Calculated properties

RPBE predicts that huanzalaite (MgO4W) has a ΔEf of -2.28 eV per atom. In the lab, it shows a formation enthalpy of -345.2 kcal/mol (298 K). r2SCAN meta-GGA predicts that oxygen in an interstitial site at the interface of a CoSi2(111) film on Si(111) with type-A orientation (at a coverage of 1.95 × 10¹⁴ atoms cm⁻²) (remark: a lone dopant may differ; an idealized interface; this method failed its lab check) has an electron Schottky barrier height of 0.17 eV and a p-type Schottky barrier height of 0.60 eV. r²SCAN+rVV10 gives Y4InS2 (space group Cmcm) an unsigned quadrupole coupling constant (QCC) of S of 1.97 MHz and a S NQR frequency ν_NQR (highest line) of 1.08 MHz. r²SCAN+rVV10 predicts that Bi2CaMgSr (space group Cmc21) has an rms displacement of Mg along the a axis at 298 K of 0.106 Å, a root mean square displacement (RMSD) of Mg along the crystallographic b axis at 298 K of 0.116 Å, a u_rms of Mg along c at 298 K of 0.131 Å, an rms displacement of Bi along the a axis at 298 K of 0.093 Å, a root mean square displacement (RMSD) of Bi along the crystallographic b axis at 298 K of 0.105 Å and a u_rms of Bi along c at 298 K of 0.122 Å. PBE+D3 gives Pd (space group Fm-3m) a spin magnetic moment μS on the palladium atom of 0.00 μB. HSE06 hybrid DFT gives Li2CdSnBr6 (space group R3) a lowest ω_opt(Γ) (< 0 if imaginary) of 47.12 cm^-1. r²SCAN+rVV10 gives glassy Ti0.58Nb0.36Y0.06O2.15 (remark: a learned potential made the glass) a density (d) of 4.391 g/cm3, an elastic modulus of 108 GPa, an average cation coordination number of 5.85, a mean nearest-neighbour bond distance of 1.988 Å and a formation energy relative to the pure elements of -3.14 eV per atom. r2SCAN meta-GGA predicts that Cd2ClP3 (space group C2/c) has an elastic modulus c44 of 26.7 GPa, an elastic modulus c55 of 22.7 GPa, an elastic modulus c66 of 32.9 GPa, an elastic modulus c15 of -6.2 GPa, an elastic modulus c25 of -5.4 GPa and an elastic modulus c35 of -6.7 GPa. r2SCAN meta-GGA gives glassy B32C9Fe59 (remark: a learned potential made the glass) a density (d) of 6.898 g/cm3, a mean coordination number of 11.3, a mean nearest-neighbour bond distance of 2.333 Å and a formation energy relative to the pure elements of 0.0625 eV per atom. HSE06+SOC predicts that HgCdTe2 (space group P-4m2) has a ratio of a-axis electrical conductivity to relaxation time at 300 K without doping of 0.00020 ×10¹⁸ per Ω m s, a ratio of a-axis electrical conductivity to relaxation time at 600 K without doping of 0.039 ×10¹⁸ per Ω m s, a ratio of a-axis electrical conductivity to relaxation time at 900 K without doping of 0.27 ×10¹⁸ per Ω m s, an undoped electrical conductivity over relaxation time along the c axis at 300 K of 0.00019 ×10¹⁸ per Ω m s, an undoped electrical conductivity over relaxation time along the c axis at 600 K of 0.037 ×10¹⁸ per Ω m s and an undoped electrical conductivity over relaxation time along the c axis at 900 K of 0.26 ×10¹⁸ per Ω m s. r2SCAN meta-GGA predicts that a dilute P solute in Co3NiSi8 (space group Pm-3m) (remark: it replaces Si) has a solution energy at the solubility limit of 0.32 eV, a relaxation volume ΔV_rel of -0.9 Å³ per solute atom and a binding energy Eb of the most strongly bound adjacent solute–vacancy pair of 0.32 eV. HSE06+D3 gives PbSiAs2 (space group I-42d) an average volume per atom of 23.4 Å^3/atom. r2SCAN meta-GGA gives GaO6Sm3 (space group Cmc21) a highest polar LO phonon frequency of 668 cm^-1. r2SCAN meta-GGA gives a (1 0 -2)-oriented Ca3Ce3La7N13 surface (space group Cm) (remark: may be polar) a specific surface energy of 1.08 J m⁻². r²SCAN+rVV10 gives the (101) surface of Ag2InAlTe4 (space group I-4) (ending in Te over In and, on the other side, ending in Ag over Te and Ag) an average surface formation energy of 0.41 J m⁻² and an isotropic part of the mean tensile surface stress of 0.2 N/m. MACE-MPA-0 (machine-learned potential) predicts that WIr2Co (space group I4/mmm) has an average volume per atom of 14.0 Å^3/atom. rMS-RPBEl predicts that Al3InSTe5 (space group Cm) (remark: doubtful) has an electron band mass of 0.31 m_e. PET-OMat-S (machine-learned potential) predicts that SnY2Zn (space group P21/m) (remark: without LO-TO splitting) has a highest-frequency Γ mode without LO–TO splitting of 175 cm^-1. HSE06 hybrid DFT predicts that Al6O12W (space group R-3) has a theoretical direct gap Eg,dir of 4.709 eV and a hole eff. mass (directional harmonic avg.) of 0.979 m_e. r²SCAN+rVV10 predicts that C15H19AgBrN3O (space group P-1) has a per-atom electron population of the occupied N(2p) states of 3.0, an occupied N 2p band center relative to the valence band maximum of -5.89 eV, a per-atom electron population of the occupied H(1s) states of 0.7, an occupied H 1s band center relative to the valence band maximum of -5.95 eV, a per-atom electron population of the occupied Br(4p) states of 5.6 and an occupied Br 4p band center relative to the valence band maximum of -1.80 eV. r2SCAN meta-GGA gives AuBaPd2 (space group R-3m) an abs. cross section per particle volume (small sphere in water, 400–700 nm) of 15 μm²/μm³ and an abs. cross section per particle volume (small sphere in water, 700–1350 nm) of 3.7 μm²/μm³. r²SCAN+D3(BJ) predicts that GaBNP (space group P3m1) (at 6 GPa) has a theoretical band gap Eg of 0.89 eV. r²SCAN+U predicts that CrLiO7V2 (space group C2) has a mean atomic spin moment of chromium including its induced spin density of 3 μB. HISS gives Cd3ZnSe4 (space group P3m1) (on the lattice of Cd3ZnS4) a theoretical direct gap Eg,dir of 2.390 eV.